DFT results

crystal & system & functional & O binding energy (one added atom) [eV] & ΔV$_{rel}$(O_i) [Å³] & M$_{tot}$(host cell + one O atom) − M$_{tot}$(host cell) [Bohr magnetons] \\
\hline
alpha-Pt$_2$Si & oxygen at an interstitial site (O$_{i}$) & r2SCAN & -0.73 & 10.0 & 0.00 \\